DFT results

| formula | symmetry | functional | remark | result | experiment |
|---|---|---|---|---|---|
| hafnium tetrafluoride (HfF4) | P2_1/c, no. 14 | r2SCAN | - | heat capacity C_v at 50 K 14.5 J/(mol K); heat capacity C_v at 100 K 44.0 J/(mol K); heat capacity C_v at 200 K 84.5 J/(mol K); heat capacity C_v at 298 K 102.5 J/(mol K); heat capacity C_v at 600 K 118.0 J/(mol K); heat capacity C_v at 1000 K 122.5 J/(mol K) | HfF4 (C2/c): heat capacity 100.4 J/(mol K) (298.15 K) |
| ZnNiP | I4/mmm | PBEsol+DMFT | - | γ 1.734 mJ/(mol K²) | - |
| Rb4AgPu3S8 | R-3m, no. 166 | r2SCAN+rVV10 | - | energy above the convex hull 43 meV per atom; cohesive energy of the solid 4.25 eV/atom; DOS(E_F) 0.76 per eV per atom; bare linear specific-heat coefficient γ_b 28.6 mJ/(mol K²); density 5.48 g cm⁻³ | - |
| non-crystalline Si21.5O54.8Na23.7 | - | r2SCAN+rVV10 | a learned potential made the glass; the cells have voids | phonon entropy at 300 K 2.29 k_B per atom; ZPE 82.9 meV per atom | - |
| In3P2As | Imm2, no. 44 | PET-OMAD-S (machine-learned potential) | - | lowest optical phonon frequency at Γ (imaginary shown as negative) 58.28 cm-1; average linear CTE at 300 K 4.476 ×10⁻⁶ K⁻¹; average Grüneisen parameter at 300 K 0.563; C_P(T = 300 K) 138.36 J/(mol K); entropy at 298.15 K 206.70 J/(mol K) | - |
| V3SbRh12 | Im-3m, no. 229 | PBEsol+DMFT | - | γ 28.88 mJ/(mol K²) | - |
| Hf5C4N | R-3m, no. 166 | r2SCAN, harmonic | - | S_vib(298 K, r2SCAN) 203 J/(mol K); highest optical phonon frequency at the Gamma point calculated with r2SCAN without LO/TO splitting 692 cm-1; softest unstable phonon frequency calculated with the r2SCAN functional (negative, or 0 if there is none) 0 cm-1; minimum optical phonon frequency at q = 0 (r2SCAN, imaginary given as negative) 75 cm-1; average phonon frequency ⟨ω⟩ calculated with r2SCAN 357 cm-1; vibrational zero-point energy at the r²SCAN level 66.3 meV per atom | - |
| SrY2Si6 | P6/mmm | r2SCAN | - | energy above the convex hull 109 meV per atom; cohesive energy of the solid 4.69 eV/atom; DOS(E_F) 0.51 per eV per atom; bare linear specific-heat coefficient γ_b 10.71 mJ/(mol K²); density 3.98 g cm⁻³ | - |